Formula & Symmetry & Functional & Result \\
\hline
AgLiTe & Pnma & DFT (r2SCAN) & cell volume 282.2 Å³; number of atoms in the cell 12 \\
NbAtCl3 & Immm & r2SCAN+rVV10 & unit-cell volume (Z = 4) 581.8 Å³; volume per atom 29.09 Å³ \\
monoclinic bismuth sesquioxide & - & DFT-PBEsol & unit cell volume 324.4 Å³; number of formula units Z 4; volume per atom 16.22 Å³ \\
AgTlI2 & P4/mmm & DFT-PBE & conventional cell volume 133.3 Å³; number of formula units Z 1 \\
ZrTa5C3 & P31m & DFT (r2SCAN) & volume of the conventional unit cell (Z = 1) 128.5 Å³ \\
anhydrous calcium sulfate (CaSO4) & Pmn2_1 & DFT (r2SCAN) & cell volume 153.5 Å³; number of atoms in the cell 12; volume per atom 12.79 Å³ \\
Ni5AuSn6 & R-3 & r2SCAN+rVV10+SOC & cell volume V (hexagonal axes, Z = 3) 634.8 Å³; volume per atom 17.63 Å³ \\
MgZnAl & Imma & DFT (r2SCAN) & unit cell volume 207.2 Å³; number of atoms in the cell 12; volume per atom 17.27 Å³ \\
W2Ru2CuNi3 & Fmmm & DFT (r2SCAN) & cell volume 404.9 Å³; number of atoms in the cell 32 \\
AgCuHgSiS4 & I-4 & r2SCAN+rVV10 & cell volume (Z = 2) 326.6 Å³; volume per atom 20.41 Å³ \\
Mg3SrO4 & Cmmm & optPBE-vdW & cell volume V 186.9 Å³; number of atoms in the cell 16 \\
ZrSn3S5Se3 & R3m & DFT (r2SCAN) & unit cell volume (hexagonal axes) 904.6 Å³; number of atoms in the cell 36 \\
LaAuO2 & R-3m & MACE-MPA-0 (machine-learned potential) & cell volume V (hexagonal axes) 235.3 Å³; number of formula units Z 3; volume per atom 19.61 Å³ \\
Sn3Ge & P-4m2 & MACE-MPA-0 (machine-learned potential) & conventional cell volume 129.3 Å³; number of formula units Z 1; volume per atom 32.32 Å³ \\
CsMgF3 & Pm-3m & MACE-MPA-0 (machine-learned potential) & volume of the unit cell 76.35 Å³; number of formula units Z 1 \\
SrNbNO2 & I4/mcm & PET-MAD-S 1.6 (machine-learned potential) & conventional cell volume (Z = 4) 260.3 Å³ \\